Within r2SCAN+rVV10, WTeSe (space group P-3m1) is found to have an energy offset between the first and second valence bands of 0.13 eV.